When Ga4Al3Sb4As3 (R3m) is calculated with PET-OMAD-S (machine-learned potential), the unit-cell volume (hexagonal axes, 42 atoms) is 1095 Å³.

We ran r2SCAN on β-strontium disilicide (I4₁/amd, tetragonal) and found that its unit-cell volume (Z = 4) is 273.5 Å³.

When Ga₂TeS (P6̄m2, hexagonal) is calculated with r2SCAN+rVV10, the volume of the conventional unit cell is 206.0 Å³ and the number of formula units Z is 2.

We ran r2SCAN+D4+SOC on B₃GaP₄ (P3m1, trigonal) and found that its volume of the conventional unit cell is 107.5 Å³ and its number of atoms in the cell is 8.

When FeMn₅Y₃ (P1, triclinic) is calculated with r2SCAN, the cell volume is 351.9 Å³, the number of formula units Z is 2 and the volume per atom is 19.55 Å³.

When Hg₂Cd₃Te₅ (R3m, rhombohedral) is calculated with AM05, the cell volume V (hexagonal axes) is 1052 Å³ and the number of formula units Z is 3.

We ran PBEsol on AlNb₄GeC₂ (P6̄m2, hexagonal) and found that its conventional cell volume is 113.5 Å³ and its number of formula units Z is 1.

We ran PBEsol on Ga₃Cr₄Hf (P4/mmm, tetragonal) and found that its unit cell volume (8 atoms) is 113.5 Å³ and its volume per atom is 14.19 Å³.

We ran r2SCAN on BaLaZr2O6 (P4/mmm) and found that its unit cell volume is 145.8 Å³ and its number of formula units Z is 1.

We ran HISS on cubic monocalcium silicate perovskite (Pm3̄m, cubic) and found that its volume of the conventional unit cell (5 atoms) is 44.83 Å³.

We ran r2SCAN on Ca3ZnC (Pm-3m) and found that its unit-cell volume (5 atoms) is 128.8 Å³.

We ran PET-OMat-S (machine-learned potential) on RbNaZn2Bi2 (P-3m1) and found that its conventional cell volume is 196.3 Å³ and its number of formula units Z is 1.